Ba vacancy in Ba4PtTi2O10 in Cmce (site 8f at 0 0.23 0.1) was studied in r2SCAN with HSE06 band edges (remark: further charges may be stable), where its transition level above valence band (-1/-2) equals 0.92 eV and its transition level below conduction band (-1/-2) equals 2.79 eV. Within DFT-r2SCAN, Li2PbPuSe4 in P2/m, no. 10 is found to have a net moment of 0.00 μB per atom. Ca2In2I5Cl in Amm2, no. 38 was studied in DD-PBE0, where its theoretical band gap equals 4.15 eV. Within r2SCAN+U, MnTi3V2(PO4)6 in R3 is found to have a shear modulus of 60.9 GPa, a Young's modulus of 158 GPa, a Poisson ratio of 0.30, a density of 3.26 g/cm³, a hydrostatic bulk modulus of 127 GPa and a universal anisotropy index of 0.06. Within DFT-r2SCAN, HfTi2ZnN in P4/mmm, no. 123 is found to have a reflectance (450 nm) of 54 %, a reflectance (550 nm) of 51 %, a reflectance (633 nm) of 51 % and a reflectance (650 nm) of 51 %. A Ga-on-Nb substitution (Ga_Nb) in Li8TaNb7O24 in R3, no. 146 was studied in the study of a defect (r2SCAN, along one configuration coordinate), where its width of the defect's emission band at half its height, at 300 K equals 0.86 eV and its defect's Huang-Rhys factor equals 16.3. Within r2SCAN + spin-orbit coupling, TlYS2 in R-3m, no. 166 is found to have a undoped Seebeck coefficient with scattering by density of states (900 K) of 888 μV/K. In0.0625Al0.0625Ga0.875P/In0.8125Ga0.1875P on GaAs(001) was studied in HSE06 + spin-orbit coupling, where its electron barrier from the first layer into the second equals -0.147 eV, its hole barrier from the first layer into the second equals 0.014 eV, its theoretical first layer's gap equals 1.697 eV and its theoretical second layer's gap equals 1.564 eV. Y2RuGa8 in P4/mmm was studied in DFT-r2SCAN, where its resistivity times mean free path along worst axis equals 26.3 ×10⁻¹⁶ Ω m². The (010) facet of Sr2Pt2Ge in Fdd2, no. 43 (top layer Ge, then Sr) was studied in DFT-r2SCAN, where its work function equals 3.05 eV. TlCu2SnCl8 in P-1, no. 2 was studied in r2SCAN+rVV10 shifted to the HSE06 gap, where its refractive index at long wavelengths equals 2.15, its electronic permittivity equals 4.64, its refractive index at 589 nm equals 1.86, its birefringence at long wavelengths equals 0.444, its birefringence at 589 nm equals 0.231 and its onset of direct absorption at 1 per μm equals 1.05 eV. LuAu3O6 in C2/m, no. 12 (temperature: 900, bands: hse06, carriers: electrons, doping: 19) was studied in AMSET without the carriers' screening of phonons (r2SCAN's bands fitted to HSE06's, with spin-orbit coupling), where its Seebeck coefficient with 10¹⁹ electrons per cm³ at 900 K by AMSET equals -541 μV/K, its peak power factor with electrons at 900 K by AMSET equals 4.8 μW/(cm K²), its peak power factor with electrons at 900 K by AMSET along the best axis equals 10.3 μW/(cm K²), its ratio of the best axis's peak power factor with electrons at 900 K by AMSET to the worst axis's at that doping equals 39.1 and its peak figure of merit with electrons at 900 K for an assumed lattice equals 0.35. SnSiSe3 in R-3, no. 148 was studied in vdW-DF3-opt1, where its theoretical band gap equals 0.25 eV. Within GLLB-SC, Zr5SnN8 in F-43m is found to have a hole mass (harmonic mean over directions) of 0.748 m_e. CaLuCuSeS2 in Cmcm was studied in r2SCAN + spin-orbit coupling, where its valence spin splitting equals 0.00 meV, its valence spin splitting coefficient α equals 0.00 eV Å, its conduction spin splitting equals 0.00 meV and its conduction spin splitting coefficient α equals 0.00 eV Å. The (10-14) surface of La3TbAu2As4 in R-3m was studied in DFT-r2SCAN, where its work function equals 3.83 eV. ScZrN2 in P6_3/mmc, no. 194 (wavelength: 633, thickness: 10) was studied in PBEsol, for the best-conducting or the mean polarisation, where its energy of the lowest plasmon for the best-conducting or the mean polarisation equals 1.44 eV and its photon energy at which transitions between bands give an ε2 of 1 for the best-conducting or the mean polarisation equals 1.64 eV. I-42d CuGaTe2(110) on Pnma LaYO3(100) was studied in r2SCAN+rVV10 with HSE06 band edges, where its valence offset (film less substrate) equals 2.70 eV and its conduction offset (film less substrate) equals -2.46 eV. Within HSE06+D3, C4H4O2 in P2_1, no. 4 is found to have a shortest distance from C to its first shell of neighbours of 1.091 Å and a longest distance from C to its first shell of neighbours of 1.429 Å. LuAgSi in P-62m, no. 189 was studied in DFT-r2SCAN, where its mean Bader charge (Lu) equals 1.63 e, its mean Bader charge (Ag) equals -0.54 e and its mean Bader charge (Si) equals -1.09 e. Fe5CoRh2 in I4/mmm, no. 139 was studied in DFT-r2SCAN, where its mean Bader basin volume (Fe) equals 11.0 Å³, its mean Bader basin volume (Co) equals 12.2 Å³ and its mean Bader basin volume (Rh) equals 16.2 Å³. Ni2GaSbO6 in R3, no. 146 was studied in r2SCAN+U, where its mean electron mass equals 0.33 electron masses. Within r2SCAN+U, Y2V3O9 in P2_1, no. 4 is found to have a net moment of 0.21 μB per atom. Within DFT-HSE06, HfVC in Fmmm (remark: without LO-TO splitting) is found to have a top optical phonon of 615 cm⁻¹. a Zr(0001)/Li2O(110) stack was studied in r2SCAN+rVV10 with HSE06 band edges, where its electron barrier equals 2.43 eV. Ti4NiRh in P4/mmm, no. 123 was studied in DFT-r2SCAN, where its resistivity times mean free path along worst axis equals 21.8 ×10⁻¹⁶ Ω m². A vacancy on the Bi sublattice (V_Bi) in Bi2O2(SO4) in C2/c, no. 15 (at the allowed chemical potentials that minimize its formation energy) was studied in r2SCAN with HSE06 band edges, where its formation energy with Fermi level in mid gap equals 1.08 eV. Ta5Mn24 in I-43m, no. 217 was studied in DFT-r2SCAN, where its mean Bader charge (Ta) equals 0.57 e and its mean Bader charge (Mn) equals -0.12 e. CaIrZnGe in R3m, no. 160 was studied in DFT-r2SCAN, where its plasma frequency equals 4.77 eV, its rms Fermi velocity equals 7.05 ×10⁵ m/s, its resistivity times mean free path equals 16.8 ×10⁻¹⁶ Ω m², its lowest plasma frequency equals 1.49 eV, its highest plasma frequency equals 5.74 eV and its resistivity times mean free path along best axis equals 11.8 ×10⁻¹⁶ Ω m². Within r2SCAN+rVV10, LaMgBi2 in P4/nmm, no. 129 is found to have a volume of 29.8 Å³ per atom. PtCu2Au8 in C2/m was studied in DFT-r2SCAN, where its permittivity at 633 nm (ε1) equals -8.1 and its permittivity at 633 nm (ε2) equals 11. Cu(O2)F3 in P2/m, no. 10 was studied in r2SCAN+rVV10, where its largest spin moment within a sphere equals 1.09 μB.